Computed values

Nb11Ru [Immm] / MACE-MPA-0 (machine-learned potential) / bulk modulus: 195 GPa